Q: What does r2SCAN give for PdAu$_{14}$In in #38?
A: The electronic DOS at the Fermi energy is 0.29 per eV per atom.

Q: What does r2SCAN with HSE06 band edges give for the silicon vacancy (V$_{\mathrm{Si}}$) in BaSi$_7$N$_{10}$ in #7 (2a position with (x, y, z) = (0.42, 0.03, 0.34)) (remark: further charges may be stable)?
A: The (4+/3+) transition level above the valence band is 0.12 eV, the (4+/3+) transition level below the conduction band is 5.15 eV, the (3+/2+) triple donor level above the valence band is 0.57 eV, the (3+/2+) triple donor level below the conduction band is 4.71 eV, the (2+/+) double donor level above the valence band is 1.81 eV and the (2+/+) double donor level below the conduction band is 3.46 eV.

Q: What does r2SCAN give for Ca$_3$ZnON$_2$ in #123 (T = 300 K)?
A: The median mean free path of heat-carrying phonons is 32 nm, the median group velocity of heat-carrying phonons is 3.5 km s⁻¹ and the median τ$_{ph}$ (heat carriers) is 8.2 ps.

Task: estimate the r2SCAN result for Na3AuH4 in Pmn21.
Answer: m$_e$* 0.60 m_0

Q: What does r2SCAN give for AgMoO$_3$F in #11?
A: The energy offset between the first and second valence bands is 0.00 eV.

Q: What does r2SCAN give for the (0001) surface plane of NaTaS$_2$ in #194 (a different cut)?
A: The E$_{surf}$ is 0.73 J m⁻².

Task: estimate the r2SCAN result for ScAl$_2$N$_3$ in #119 (remark: without LO-TO splitting).
Answer: top zone-centre optical mode 765 cm^-1

Q: What does r2SCAN give for AcScO3 in Imma?
A: The convex hull distance ΔE$_{hull}$ is 0.0 meV atom⁻¹, the cohesion energy is 7.03 eV/atom, the ρ$_{calc}$ is 7.66 g/cc and the formation energy with SOC is -3.815 eV/atom.